Calculated properties

SevenNet-0 (machine-learned potential) predicts that SrMgAu2Sn2 in P-3m1 has a lowest optical-branch frequency at the BZ center (negative for an imaginary mode) of 32.88 cm⁻¹.